Calculated properties

DFT (LDA) predicts that Cd4SSeTe2 (Amm2) has an effective mass of electrons of 0.05 m_e.

r2SCAN+rVV10 gives C₈H₅CuN₇O₂ (#2) a net spin moment of 0.04 μB/atom.

r2SCAN+rVV10 gives the rubidium potassium gadolinium chloride Rb₂KGdCl₆ (#225) a highest zero-field quadrupole resonance frequency of the Cl nuclei of 1.20 MHz.

hybrid DFT (HSE06) predicts that the (100) surface of Sc4C3 (I-43d) (ending in half a plane of C over 2 Sc, from the bulk band edges) has a surface electron affinity of 2.18 eV.

r2SCAN+U predicts that the manganese tantalum niobium oxide MnTaNbO₆ (#18) has a magnitude of the Nb quadrupole coupling constant of 51.2 MHz and a highest zero-field quadrupole resonance frequency of the Nb nuclei of 8.45 MHz.

DFT (r2SCAN) predicts that intermetallic PdPtZn (#6) (remark: metallic, and in good metals electrons carry most of the heat) has a bulk-to-shear modulus ratio of 3.01, a compressional wave velocity of 4.47 km/s, a transverse speed of sound of 2.14 km/s, a mean sound velocity vm of 2.41 km/s, a Debye temperature TD of 295 K and a minimum phonon thermal conductivity of 0.82 W/(m·K).

DFT (r2SCAN) gives intermetallic Ca₄Rh₃(111̄) surface (#15) a work function Φ of 2.69 eV.

DFT (r2SCAN) predicts that hexagonal divanadium nitride has a minimum V–N interatomic distance of 1.98 angstrom.